Computed values

With r²SCAN+rVV10, we obtain for Cd4Mg2Ba (space group I4/mmm) a ΔE_f of -0.25 eV per atom. Calculations on LuNiSb (space group F-43m) (on the lattice of TiNiSb) with DFT-PBEsol yield an average nearest-neighbor distance of 2.543 Å and an average distance from the Lu site to its 4 nearest neighbors of 2.543 Å. Calculations on PdCa2As (space group Fm-3m) with r²SCAN, from the optical spectrum yield an intraband plasma frequency of 4.18 eV. With PET-OMAD-S (machine-learned potential), we obtain for HgRb2O2 (space group I4/mmm) (remark: without LO-TO splitting) a maximum zone-center phonon frequency (no LO-TO splitting) of 614 cm⁻¹. Calculations on PdSrKSb (space group Ama2) with DFT-r2SCAN yield a ρ_calc of 4.91 g/cc, an E_hull (compound itself excluded from the hull) of 92 meV per atom and a cohesive energy E_c of 3.06 eV per atom. With DFT-PBEsol, we obtain for Sr2NBr (space group R-3m) a lowest zone-centre optic mode frequency (negative when imaginary) of 80.35 cm⁻¹, a mean electronic dielectric constant ε_∞ of 5.144, an average lattice thermal conductivity at room temperature of 3.249 W/m-K, a phonon thermal conductivity κ_ph in the plane normal to c at room temperature of 3.767 W/m-K, a κ_L along the c axis at room temperature of 2.215 W/m-K and a lattice thermal conductivity (κ_xx + κ_yy + κ_zz)/3 at room temperature with one isotope per element of 3.274 W/m-K. Calculations on CuZr2 (space group I4/mcm) with PBEsol with the coupling to phonons yield a Sommerfeld constant γ of 29.20 mJ/(mol K²). With DFT (LDA), we obtain for Rh3Al2Be (space group P-3m1) an electronic DOS in a window of about ±0.4 eV centered on the Fermi energy of 0.189 states/eV per atom and an enthalpy of mixing ΔH_mix from the Pm-3m end members BeRh and AlRh of -23.05 meV per atom. When VSbO4 (P42/mnm) is measured, the density is 5980 kg/m³. Calculations on VSbO4 (space group I41md) with PBE+U yield a ρ_calc of 5.73 g/cc. With DFT-r2SCAN, we obtain for KRbO (space group F-43m) a ΔE_f of -1.10 eV per atom. With r²SCAN, from the optical spectrum, we obtain for LiMgPtSb (space group F-43m) an intraband plasma frequency of 2.50 eV. Calculations on 27R-SiC with DFT-r2SCAN yield a net magnetization of 0.00 μ_B/atom. With DFT-PBEsol, we obtain for CsCl-type AlIr a VRH Poisson's ratio of 0.323, a longitudinal wave speed c_L in a polycrystal of 5.308 km s⁻¹, a polycrystalline transverse sound velocity of 2.716 km s⁻¹ and a Debye temperature (elastic) of 381.6 K. Calculations on Li2SiO3 (space group C2/c) with DFT-PBE yield a compression modulus of 144 GPa. Calculations on BeCdSi2O6 (space group C222) with DFT-r2SCAN yield a mean atomic volume of 12.7 Å³/atom. Calculations on Sr3TeS2 (space group C2/m) with DFT-r2SCAN yield a calculated band gap of 2.40 eV.